First-principles data

indium tellurate (P42/mnm, no. 136) by DFT (r2SCAN) -> energy above hull (E_hull) 24 meV/atom, cohesive energy of the solid 4.24 eV per atom, crystallographic density D_x 6.77 g/cm3, formation energy per atom including spin-orbit coupling -1.548 eV per atom
CdInGaSe2Te2 (C2, no. 5), under an applied pressure of 3 GPa by DFT (r2SCAN) -> longest Ga bond length in the first coordination shell 2.593 angstrom, volumetric strain -7.734 %
ZnBeTe2 (Cm, no. 8) by r²SCAN+rVV10 -> electron effective mass m* 0.41 m_e
Rh3CuAl2 (P4/mmm, no. 123), (103) facet by DFT (r2SCAN) -> E_vac − E_F 4.85 eV
Ca3P4 (Fdd2, no. 43), n-type carriers by r²SCAN with spin–orbit coupling (remark: The undoped crystal's own electrons and holes change the coefficient by 10 μV/K or more up to 10¹⁸ per cm³ at 900 K, and the second set's often at heavier doping and lower temperature too. Those values hang on the gap, and on giving electrons and holes the same relaxation time. r2SCAN usually makes a gap too narrow. HSE06 gives these bands a gap of 1.47 eV) -> (PF/τ)_max (300 K) 15 ×10¹⁰ W/(m K² s), (PF/τ)_max (600 K) 32 ×10¹⁰ W/(m K² s), (PF/τ)_max (900 K) 43 ×10¹⁰ W/(m K² s)
Co2Zn2Ge (P-3m1), -2.4% uniaxial strain along [11-20] by DFT (r2SCAN) -> lowest zone-center optical phonon frequency (negative if imaginary) 116.5 cm⁻¹
Pd12In3Bi (P4/mmm, no. 123) by DFT (r2SCAN) -> mean Pd Bader volume 16.5 Å³, mean In Bader volume 14.7 Å³, mean Bi Bader volume 18.3 Å³
antifluorite sodium sulfide by BLYP -> C33 52.2 GPa, C44 17.2 GPa, C66 17.2 GPa; vs expt.: C44 = 21.3 GPa (antifluorite)
Ti2AlN(0001) (P63/mmc)/silver gallium telluride (101) (I-42d) interface by r²SCAN+rVV10 with HSE06 band edges (remark: this method failed a lab check: a barrier's change between two metals on one substrate) -> n-SBH 1.12 eV, p-SBH -0.0652 eV
LaGdNi4Ga2 (P-6m2, no. 187), under an applied pressure of 4 GPa by DFT-PBEsol -> volumetric strain -4.093 %
Pt3Ti2CuAl6 (Cmmm, no. 65) by PET-OMat-S (machine-learned potential) -> formation enthalpy -0.68 eV per atom
Ca2GaAlO5 (Ima2, no. 46) by hybrid DFT (HSE06) -> calculated band gap 4.48 eV
SrAm2(PO4)2 (R-3m, no. 166) by DFT (r2SCAN) -> mean Sr Bader volume 16.3 Å³, mean Am Bader volume 19.2 Å³, mean P Bader volume 2.7 Å³, mean O Bader volume 13.5 Å³
ZrPd15Bi4 (P4/mmm, no. 123) by DFT (r2SCAN) -> average net Bader charge per Zr atom 1.83 e, average net Bader charge per Pd atom -0.29 e, average net Bader charge per Bi atom 0.63 e
Mg2IrSi2 (P4/mbm, no. 127) by DFT (r2SCAN) -> average net Bader charge per Mg atom 1.63 e, average net Bader charge per Ir atom -1.98 e, average net Bader charge per Si atom -0.64 e
Pt2ZnGa (P4/mmm) by DFT (r2SCAN) -> Fermi-level DOS projected onto Pt 5d orbitals (per eV per Pt atom) 0.16, Fermi-level DOS projected onto Zn 3d orbitals (per eV per Zn atom) 0.008, Fermi-level DOS projected onto Ga 4s orbitals (per eV per Ga atom) 0.055, Fermi-level DOS projected onto Ga 4p orbitals (per eV per Ga atom) 0.26